DFT results

## ScSiTe3 in P-31m, two-dimensional (2D) nanosheet, 1-layer slab
N12 results
remark: doubtful: it includes the strain energy of another functional's geometry
formation energy from the elements: -0.62 eV per atom

## Ac2CeK3O6 in C2/m
r2SCAN+U results
formation energy from the elements: -2.89 eV per atom

## Sn3Pt2MgSr2 in Cm
DFT-r2SCAN results
formation energy from the elements: -0.81 eV per atom

## Al4Ga3P3As4 in R3m
mBEEF results
remark: doubtful: it includes the strain energy of another functional's geometry
formation energy from the elements: -0.59 eV per atom

## Cs2LiMoF6 in Fm-3m
r2SCAN+U results
formation energy from the elements: -3.01 eV per atom

## ZnRuPt3 in P2/m, 1 + 1 superlattice
DFT-r2SCAN results
formation energy from the elements: -0.06 eV per atom

## CaAgSe2 in P4/mmm
r2SCAN-L results
formation energy from the elements: -1.09 eV per atom

## Cu2BeBr4 in I-42m
PET-OMat-S+D3(BJ) (machine-learned potential) results
formation energy from the elements: -0.73 eV per atom

## USc2Rb2Te6 in C2/m
r2SCAN+rVV10 results
formation energy from the elements: -1.34 eV per atom

## Ti4CdCu3O12 in Im-3
HSE06+D3 results
formation energy from the elements: -2.23 eV per atom

## NiAgY2O5 in P2_1/c
r2SCAN+U results
formation energy from the elements: -2.47 eV per atom

## Mn6Ta5Hf in Cmmm
DFT-r2SCAN results
formation energy from the elements: -0.10 eV per atom

## Tl6MnNbS8 in P-43m
r2SCAN+rVV10 results
formation energy from the elements: -0.61 eV per atom

## PtCaSi2 in P6_3/mmc
DFT-r2SCAN results
formation energy from the elements: -0.77 eV per atom

## PtSr3I3 in P2_1/m
r2SCAN+rVV10 results
formation energy from the elements: -1.50 eV per atom

## BiSm2Te in R-3m
DFT-r2SCAN results
formation energy from the elements: -1.43 eV per atom

## Li2TlAsO4 in I-42m
DFT (LDA) results
remark: doubtful: it includes the strain energy of another functional's geometry
formation energy from the elements: -1.79 eV per atom

## CaAsH in P2_1/m
DFT-HSE06 results
formation energy from the elements: -0.76 eV per atom

## CaNiSn in Pnma
DFT-r2SCAN results
formation energy from the elements: -0.50 eV per atom

## NbTi2B6 in P6/mmm
DFT-r2SCAN results
formation energy from the elements: -1.02 eV per atom

## Cr3AgO8 in C2/m
r2SCAN+U+rVV10 results
formation energy from the elements: -1.61 eV per atom

## Pd2Te in I4/mmm
DFT-r2SCAN results
formation energy from the elements: -0.24 eV per atom

## GaIrLaCa in Amm2
DFT-r2SCAN results
formation energy from the elements: -0.66 eV per atom

## ordered TlAlPSb0.5As0.5 in Pm, m/n superlattice, m = 2, n = 2
DFT-PBEsol results
formation energy from the elements: -0.04 eV per atom

## Al3RhTa2 in P6_3/mmc
DFT-HSE06 results
formation energy from the elements: -0.68 eV per atom

## ordered GaP0.75As0.25 in Pmm2
PET-OMat-S (machine-learned potential) results
formation energy from the elements: -0.39 eV per atom

## CoMo4Nb5 in P4/mmm
PET-OMat-S (machine-learned potential) results
formation energy from the elements: -0.07 eV per atom

## Mg2SnSiP4 in I-4
DFT (LDA) results
formation energy from the elements: -0.36 eV per atom

## Pd2BaRa7Te2 in P3m1, nonmagnetic calculation
r2SCAN+rVV10 results
formation energy from the elements: -0.81 eV per atom

## CaSrBa2P2O in Immm
DFT-PBEsol results
formation energy from the elements: -1.65 eV per atom

## C2H6IP in Pbca
PET-OMAD-S+D3(BJ) (machine-learned potential) results
formation energy from the elements: -0.21 eV per atom

## Na2SiN2 in C2/m
PET-OMat-S (machine-learned potential) results
formation energy from the elements: -0.19 eV per atom